| crystal | space group | system | theory | vertical relaxation of surface europium (negative towards the centre of the slab) [Å] |
|---|---|---|---|---|
| hexagonal ZnEuSi(10-10) surface | P63/mmc | terminated by half a plane of Eu over ZnSi | r²SCAN | 0.10 |